intermetallic YVPt₆ in P4/mmm
functional: r2SCAN
convex hull distance ΔE_hull: 16 meV per atom
atomization energy per atom: 6.13 eV atom⁻¹
electronic density of states at the Fermi level N(EF): 0.61 per eV per atom
bare Sommerfeld coefficient: 11.52 mJ/(mol K²)
density ρ: 17.01 g/cm³
energy of formation including the spin-orbit interaction: -0.746 eV atom⁻¹

PtAu2Ga6 in Immm
functional: r2SCAN
convex hull distance ΔE_hull: 0.0 meV per atom
atomization energy per atom: 3.65 eV atom⁻¹
electronic density of states at the Fermi level N(EF): 0.38 per eV per atom
bare Sommerfeld coefficient: 8.01 mJ/(mol K²)
density ρ: 10.12 g/cm³
energy of formation including the spin-orbit interaction: -0.386 eV atom⁻¹

AsN₂PV₄ in P6̄m2
functional: PBEsol+DMFT
Sommerfeld coefficient γ: 17.352 mJ/(mol K²)

Nb2MoRu in P4/mmm
functional: r2SCAN
convex hull distance ΔE_hull: 14 meV per atom
atomization energy per atom: 6.47 eV atom⁻¹
electronic density of states at the Fermi level N(EF): 0.36 per eV per atom
bare Sommerfeld coefficient: 3.44 mJ/(mol K²)
density ρ: 9.79 g/cm³

titanium iron nitride (Ti₃FeN) in Cmcm
functional: PBEsol+DMFT
Sommerfeld coefficient γ: 10.330 mJ/(mol K²)

yttrium ruthenate (Y2Ru2O7) in Fd3̄m
functional: r2SCAN
constant-volume heat capacity at 50 K: 25 J/(mol K)
constant-volume heat capacity at 100 K: 80 J/(mol K)
constant-volume heat capacity at 200 K: 166 J/(mol K)
constant-volume heat capacity at 298 K: 211 J/(mol K)
constant-volume heat capacity at 600 K: 255 J/(mol K)
constant-volume heat capacity at 1000 K: 267 J/(mol K)

intermetallic RuFeZn₄ in Pmmm
functional: PBEsol+DMFT
Sommerfeld coefficient γ: 50.538 mJ/(mol K²)

intermetallic Er₂Mg in I4/mmm
functional: r2SCAN
electronic density of states at the Fermi level N(EF): 0.71 per eV per atom
bare Sommerfeld coefficient: 5.01 mJ/(mol K²)
density ρ: 7.00 g/cm³
total mag. moment w/o 4f contribution: 1.06 μB per formula unit